First-principles data

crystal & symmetry & system & functional & remark & result \\
\hline
ScNi12B6 & No. 166 & - & r²SCAN & - & bulk resistivity times mean free path along the axis where the product is largest 15.1 ×10⁻¹⁶ Ω m² \\
Mn3PdPt12 & P4/mmm & - & r²SCAN & - & mean Bader basin volume V_Bader of Mn 9.5 Å³; mean Bader basin volume V_Bader of Pd 13.6 Å³; mean Bader basin volume V_Bader of Pt 16.5 Å³ \\
FeIr6Zn & No. 123 & - & r²SCAN & - & iron electric field gradient (Vzz) -0.67 ×10²¹ V/m²; electric field gradient asymmetry η at the iron nucleus 0.03; zinc electric field gradient (Vzz) 0.72 ×10²¹ V/m²; electric field gradient asymmetry η at the zinc nucleus 0.22; Zn quadrupolar coupling constant CQ (absolute value) 2.12 MHz; highest nuclear quadrupole resonance frequency of zinc 0.629 MHz \\
Pd(NO3)2 & P21/c & - & r2SCAN+rVV10 & - & dω/dP of the highest-frequency phonon -1.0 cm-1/GPa; −∂ln ν/∂ln V for the topmost phonon mode -0.02; lowest Grüneisen parameter among modes from 50 cm-1 upward -0.06; modulus of volume elasticity 27 GPa \\
Ca10InNb5O24 & No. 1 & - & r²SCAN & - & effective mass mn* for electrons 11° away from [1−10] 1.2 m₀; effective mass mn* for electrons 11° away from [110] 2.0 m₀ \\
Cu2ZnGeTe2S2 & No. 5 & - & r2SCAN + spin-orbit coupling & The undoped crystal's own electrons and holes change the coefficient by 10 μV/K or more up to 10¹⁹ per cm³ at 600 K and up to 10²⁰ at 900 K, and the second set's often at heavier doping and lower temperature too. Those values, of which some even have their sign reversed, hang on the gap, and on giving electrons and holes the same relaxation time. r2SCAN usually makes a gap too narrow. HSE06 gives these bands a gap of 0.93 eV & intrinsic thermopower along the most conductive direction at room temperature -378 uV/K; intrinsic thermopower along the most conductive direction at 600 K -219 uV/K; intrinsic thermopower along the most conductive direction at 900 K -140 uV/K; 300 K undoped thermopower along the axis of second-highest σ -422 uV/K; 600 K undoped thermopower along the axis of second-highest σ -180 uV/K; 900 K undoped thermopower along the axis of second-highest σ -113 uV/K \\
CrPSeS3 & No. 12 & - & r2SCAN+rVV10 & - & chromium electric field gradient (Vzz) -2.67 ×10²¹ V/m²; electric field gradient asymmetry η at the chromium nucleus 0.21; Cr quadrupolar coupling constant CQ (absolute value) 9.69 MHz; highest nuclear quadrupole resonance frequency of chromium 4.88 MHz; phosphorus electric field gradient (Vzz) 2.17 ×10²¹ V/m²; electric field gradient asymmetry η at the phosphorus nucleus 0.78 \\
ZrPtSi & Pnma & - & HSE06 + spin-orbit coupling & - & intrinsic σ/τ at room temperature 20 ×10¹⁸ per Ω m s; intrinsic σ/τ at 600 K 25 ×10¹⁸ per Ω m s; intrinsic σ/τ at 900 K 31 ×10¹⁸ per Ω m s \\
BaSr2Mg2 & No. 127 & - & r²SCAN & - & Drude plasma energy ħΩ_p 3.01 eV; root-mean-square Fermi velocity 4.23 ×10⁵ m/s; product of electrical resistivity ρ and carrier mean free path λ 24.5 ×10⁻¹⁶ Ω m²; minimum unscreened plasma frequency 2.76 eV; largest intraband plasma frequency 3.44 eV; ρλ along the most favorable axis 20.6 ×10⁻¹⁶ Ω m² \\
Ti3AlN2 MAX phase & - & - & TM & doubtful: it includes the strain energy of another functional's geometry & ΔHf -1.44 eV/atom \\
CoCu5 & No. 123 & +0.75% [001] uniaxial strain & optB88-vdW & - & density of states N(E) averaged over approximately EF ± 0.2 eV 0.573 states/eV per atom; degree of spin polarisation around EF -47.60 %; max. atomic spin moment ms 1.580 μB \\
AlVO3 & No. 1 & - & r2SCAN+U shifted to the HSE06 gap & - & refractive index in the long-wavelength limit 1.95; high-frequency dielectric constant 3.81; refractive index at a wavelength of 589 nm 2.02; zero-frequency electronic birefringence Δn(0) 0.121; optical birefringence at 589 nm 0.194; direct absorption edge (α = 1 μm⁻¹) 2.81 eV \\
Mg3RuPd2In3 & P-62m & - & r²SCAN & - & electronic DOS at the Fermi energy 0.35 per eV per atom \\
CoAl2 & No. 70 & - & r²SCAN & - & density ρ 4.62 g cm⁻³; energy above the convex hull of competing phases 95 meV per atom; energy of cohesion 4.31 eV/atom; density of states at the Fermi energy 0.50 per eV per atom \\
NaCl-type HoAs & - & - & r2SCAN + spin-orbit coupling & The undoped crystal's own electrons and holes change the coefficient by 10 μV/K or more up to 10²⁰ per cm³ at 300 K, up to 10²¹ at 600 K and up to 10²¹ at 900 K, and the second set's often at heavier doping and lower temperature too. Those values, of which some even have their sign reversed, hang on the overlap, and on giving electrons and holes the same relaxation time. r2SCAN can close a real gap. In the DFT code and without spin-orbit coupling, HSE06 gives these bands no gap & intrinsic σ/τ at room temperature 80 ×10¹⁸ per Ω m s; intrinsic σ/τ at 600 K 82 ×10¹⁸ per Ω m s; intrinsic σ/τ at 900 K 85 ×10¹⁸ per Ω m s \\
DyTaO4 & No. 13 & - & r2SCAN shifted to the HSE06 gap & 4f levels left out & direct absorption edge (α = 1 μm⁻¹) 6.12 eV; calculated absorption onset relative to the band gap 0.44 eV; direct absorption edge (α = 10 μm⁻¹) 6.35 eV; α_dir(589 nm) 0.00 per μm; ideal solar cell efficiency for a 0.5 μm thick absorber with direct absorption only 0.0 % \\
Li4NiHgSn2 & No. 115 & - & r²SCAN & - & ΔHf -0.36 eV/atom \\
RbGd2AlTa2O10 & No. 14 & - & r2SCAN+rVV10 & - & maximum on-site magnetic moment 6.86 μB; magnetisation μ0M 0.00 T; energetic preference for ferromagnetism over the lowest-lying alternative ordering -2 meV per magnetic atom \\
MnTi(SO4)3 & R3c & at 300 K & r2SCAN+U & - & median vg of heat-carrying phonons 3.6 km/s \\
Ba2Pd6Sb & No. 12 & - & r²SCAN & - & electronic DOS at the Fermi energy 0.60 per eV per atom \\
HfFeCoGa & No. 216 & Zn on the Ga site, substitution level 1/8 & r²SCAN & - & a-axis lattice constant 5.959 Å; average distance from the dopant site to its 8 nearest neighbors 2.594 Å; relative change in volume per atom 0.049 % \\
Ca3Co3(AsO4)4 & No. 14 & - & HSE06 & - & size of the largest magnetic moment inside any cobalt atomic sphere 2.58 μB \\
FeSi-type PdAl(110) surface & - & film thickness 3.4 Å & r²SCAN & doubtful & density of states N(E) averaged over approximately EF ± 0.2 eV 0.567 states/eV per atom \\
TiAsTe & No. 71 & - & HSE06 + spin-orbit coupling & - & Seebeck coefficient Sa of the undoped material at room temperature 12 uV/K; Seebeck coefficient Sa of the undoped material at 600 K 10 uV/K; Seebeck coefficient Sa of the undoped material at 900 K 6 uV/K; undoped b-axis Seebeck coefficient at room temperature 2 uV/K; undoped b-axis Seebeck coefficient at 600 K -1 uV/K; undoped b-axis Seebeck coefficient at 900 K -30 uV/K \\